Simulation summary

Compound; Symmetry; System; Method; Remark; Result; measured
ordered Hf0.25Ti0.75O2; P-1; holes in the valence band; r2SCAN + SOC; -; "Seebeck coefficient (1e+18 cm⁻³ doping, 900 K) 804 μV K⁻¹; Seebeck coefficient (1e+19 cm⁻³ doping, 900 K) 605 μV K⁻¹; Seebeck coefficient (1e+20 cm⁻³ doping, 900 K) 407 μV K⁻¹; Seebeck coefficient (1e+21 cm⁻³ doping, 900 K) 212 μV K⁻¹"; -
KSnSb; P6_3mc; temperature: 600, bands: hse06, carriers: electrons, doping: 19; AMSET without the carriers' screening of phonons (r2SCAN's bands fitted to HSE06's, with spin-orbit coupling); -; S (AMSET, ne = 10¹⁹ cm⁻³, T = 600 K) -365 μV K⁻¹; -
La2YScTe4; P2/m; -; r2SCAN+rVV10; -; "plasma frequency ωp 4.55 eV; rms electron group velocity at EF 6.04 ×10⁵ m/s; product of electrical resistivity ρ and carrier mean free path λ 15.2 ×10⁻¹⁶ Ω m²; minimum plasma energy ħω_p 4.45 eV; max. plasma freq. 4.71 eV; resistivity–mean free path product along the best axis 14.3 ×10⁻¹⁶ Ω m²"; -
Tl2PbSiO4; Pmn2_1; -; r2SCAN+rVV10 shifted to the HSE06 gap; -; "zero-frequency electronic refractive index 2.24; electronic part of the relative permittivity (εel) 5.04; real part of the complex refractive index at 589 nm 2.38; optical birefringence (λ → ∞) 0.054; refractive-index anisotropy at 589 nm 0.083; threshold energy for direct absorption of 1 per micrometer 3.16 eV"; -
PtS; P42/mmc; -; r2SCAN; -; calculated minimum direct band gap with spin-orbit coupling 0.70 eV; band gap = 0.64 eV (thermal gap)
Cu4NiSi2S7; P1; -; r2SCAN; -; "percent expansion of the a axis for 1% volume expansion 0.31; per cent change in b-axis length for a unit-cell volume change of 1 per cent 0.35; percentage lattice strain Δc/c at 1% volume dilatation 0.32"; -
Zr6AuGa; Pm-3; -; r2SCAN; -; enthalpy of formation -0.37 eV/atom; -
Cu2Ag; Fd-3m; -; PET-OMat-S (machine-learned potential); -; B0 114 GPa; -
NaNbO2; P63/mmc; -; r2SCAN; -; "square root of the c-axis mean-square displacement (MSD) of Na at 298 K 0.077 Å; rms displacement of Na perpendicular to c at 298 K 0.084 Å; square root of the c-axis mean-square displacement (MSD) of Nb at 298 K 0.048 Å; rms displacement of Nb perpendicular to c at 298 K 0.044 Å; square root of the c-axis mean-square displacement (MSD) of O at 298 K 0.061 Å; rms displacement of O perpendicular to c at 298 K 0.064 Å"; -
Ba2AsSe3Br; Pnma; Br on Se's site, site 8d at 0.21 0.0 0.42, in the growth that favours it most; r2SCAN+rVV10 with HSE06 band edges; -; formation energy for EF in the middle of the band gap 1.16 eV; -
SrB2O4; P2_1/c; -; r2SCAN; -; maximum polar-mode LO frequency ωLO 1221 cm⁻¹; -
sodalite-type Ca4Al6O13; -; holes in the valence band; HSE06 + SOC; The holes are so heavy that they may hop rather than move in bands, which the calculation assumes; "Seebeck coefficient (1e+18 cm⁻³ doping, 600 K) 917 μV K⁻¹; Seebeck coefficient (1e+19 cm⁻³ doping, 600 K) 719 μV K⁻¹; Seebeck coefficient (1e+20 cm⁻³ doping, 600 K) 521 μV K⁻¹; Seebeck coefficient (1e+21 cm⁻³ doping, 600 K) 326 μV K⁻¹"; -